Compound	Symmetry	Case	Theory	Remark	Result
Fe4Ir2AlSi	P-4m2	-	r²SCAN	metallic, and in good metals electrons carry most of the heat	Pugh's ratio B/G 3.11; speed of longitudinal sound waves 5.18 km/s; shear wave velocity 2.46 km/s; mean acoustic wave velocity 2.77 km/s; characteristic Debye temperature Θ 355 K; glass limit of κ_lat 1.0 W/m·K
α-NaFeO2-type SrHfN2	-	lithium incorporated on the strontium sublattice	r2SCAN with HSE06 band edges	-	number of unpaired electrons per defect of charge +3 2; number of unpaired electrons per defect of charge -1 0.00
Li2SrCaBr6	R3	-	r2SCAN + SOC	-	r2SCAN band gap with spin-orbit coupling 5.30 eV
Ag6SbNbS8	P-4m2	-	DD-RSH-CAM	-	calculated band gap E_g 3.5 eV
Li2SrYF8	I-4	-	HSE06	-	calculated band gap E_g 0.0 eV
chalcopyrite CdGeP2	I-42d	-	r²SCAN	-	298 K rms displacement ⟨u_c²⟩^(1/2) of cadmium atoms 0.117 Å; rms thermal displacement of Cd atoms normal to the c axis at 298 K 0.109 Å; 298 K rms displacement ⟨u_c²⟩^(1/2) of germanium atoms 0.084 Å; rms thermal displacement of Ge atoms normal to the c axis at 298 K 0.086 Å; 298 K rms displacement ⟨u_c²⟩^(1/2) of phosphorus atoms 0.094 Å; rms thermal displacement of P atoms normal to the c axis at 298 K 0.089 Å
PbGeF6	R-3	-	r2SCAN shifted to the HSE06 gap	-	zero-frequency electronic refractive index 1.57; ion-clamped dielectric constant 2.46; n at 589 nm 1.59; double refraction at long wavelengths 0.000; Δn(589 nm) 0.000; V_d 52
Ag2MgSiTe4	I-42m	Ag migration by the interstitial mechanism, charge: 1, path: the easiest that leads in all three directions	r2SCAN+rVV10 on a learned potential's paths	-	migration energy for three-dimensional diffusion 0.24 eV
Ba2SeS	R3m	-	r2SCAN + SOC	-	spin-orbit split-off energy 0.31 eV; valence-band spin splitting 9 meV; VB spin-splitting coefficient α 0.16 eV Å; conduction-band spin splitting Δ_c 0.00 meV
Cr4O(PO4)2	P21/c	-	r2SCAN+U	-	largest spin magnetic moment in an atom-centered sphere 3.12 μ_B; E(best non-AM order) − E(best AM order) -2.3 meV per magnetic atom
KPuTeCl2	Cmcm	-	r2SCAN+rVV10	-	electric field gradient V_zz at K -1.23 ×10²¹ V/m²; EFG asymmetry parameter η at the K site 0.47; absolute value of eQV_zz/h at the potassium nucleus 1.80 MHz; K NQR frequency ν_NQR (highest line) 0.930 MHz; electric field gradient V_zz at Te -6.21 ×10²¹ V/m²
Sr3Mn2O6	I4/mmm	T = 300 K	r2SCAN+U	-	Λ_median of heat-carrying phonons 22 nm; κ-weighted median phonon speed 3.4 km/s; τ_median of heat-conducting phonons 6.7 ps
Cr(BF4)F	C2/c	-	r2SCAN+U	the magnetic order is undecided	total magnetic moment per atom 0.6 Bohr magnetons per atom
BaGa2Si2O8(11-1)	C2/c	outermost layer O, subsurface GaSi, 2 O and 4 O	r²SCAN	-	surface formation energy 0.9 J/m²
CaZrO3 (010) covered by Cu2CdSnS4 (001)	-	-	r2SCAN+rVV10	-	work of interfacial separation 0.855 J/m²; d_min (film–substrate) 1.95 Å; interfacial dipole 0.211 eV
ScTa3C4	Cmmm	-	r²SCAN	-	real permittivity ε′ at 633 nm 1.3; absorptive part ε_2 of the complex permittivity for 633 nm light 6.3